Calculated properties

compound, symmetry, method, result
Cs2BaPb2Se4, C2/m, r2SCAN+rVV10, mean Bader charge on cesium atoms 0.79 e; mean Bader charge on barium atoms 1.42 e; mean Bader charge on lead atoms 0.66 e; mean Bader charge on selenium atoms -1.08 e
La2RuPt3Ge4, P-4m2, r2SCAN, mean Bader charge on lanthanum atoms 1.64 e; mean Bader charge on ruthenium atoms -0.42 e; mean Bader charge on platinum atoms -1.22 e; mean Bader charge on germanium atoms 0.20 e
KLiV2O6, C2/c, r2SCAN, mean Bader charge on potassium atoms 0.88 e; mean Bader charge on lithium atoms 0.91 e; mean Bader charge on vanadium atoms 2.27 e; mean Bader charge on oxygen atoms -1.05 e
Sr2Pt(OH)8, P21/c, r2SCAN, mean Bader charge on strontium atoms 1.67 e; mean Bader charge on platinum atoms 1.64 e; mean Bader charge on oxygen atoms -1.21 e; mean Bader charge on hydrogen atoms 0.58 e
NiZnSn, F-43m, r2SCAN, mean Bader charge on nickel atoms -0.57 e; mean Bader charge on zinc atoms 0.25 e; mean Bader charge on tin atoms 0.32 e
MgRh2IrB, P4/mmm, r2SCAN, mean Bader charge on magnesium atoms 1.64 e; mean Bader charge on rhodium atoms -0.43 e; mean Bader charge on iridium atoms -0.81 e; mean Bader charge on boron atoms 0.03 e
PbIr2O6, P-31m, r2SCAN, mean Bader charge on lead atoms 1.61 e; mean Bader charge on iridium atoms 2.00 e; mean Bader charge on oxygen atoms -0.93 e
Cs2Ni3VF12, R-3m, r2SCAN+U, mean Bader charge on cesium atoms 0.95 e; mean Bader charge on nickel atoms 1.51 e; mean Bader charge on vanadium atoms 2.44 e; mean Bader charge on fluorine atoms -0.74 e
BaY2O2, I4/mmm, r2SCAN+rVV10, mean Bader charge on barium atoms 0.70 e; mean Bader charge on yttrium atoms 1.16 e; mean Bader charge on oxygen atoms -1.51 e
YPtAsO, P4/nmm, r2SCAN, mean Bader charge on yttrium atoms 2.14 e; mean Bader charge on platinum atoms -0.55 e; mean Bader charge on arsenic atoms -0.15 e; mean Bader charge on oxygen atoms -1.44 e
Cs3AsO4, Pnma, r2SCAN, mean Bader charge on cesium atoms 0.86 e; mean Bader charge on arsenic atoms 2.72 e; mean Bader charge on oxygen atoms -1.33 e
Sc12Co6Bi, Im-3, r2SCAN, mean Bader charge on cobalt atoms -1.96 e; mean Bader charge on bismuth atoms -2.06 e
Ag5CoF8, I-4, r2SCAN+U, mean Bader charge on silver atoms 0.86 e; mean Bader charge on cobalt atoms 1.56 e; mean Bader charge on fluorine atoms -0.73 e
CaScPd6, P4/mmm, r2SCAN, mean Bader charge on calcium atoms 1.33 e; mean Bader charge on scandium atoms 1.67 e; mean Bader charge on palladium atoms -0.50 e
KAgYBr5, C2/c, r2SCAN+rVV10, mean Bader charge on potassium atoms 0.87 e; mean Bader charge on silver atoms 0.50 e; mean Bader charge on yttrium atoms 2.10 e; mean Bader charge on bromine atoms -0.69 e
Hf2NiGe, P21/m, r2SCAN, mean Bader charge on hafnium atoms 1.52 e; mean Bader charge on nickel atoms -1.55 e; mean Bader charge on germanium atoms -1.50 e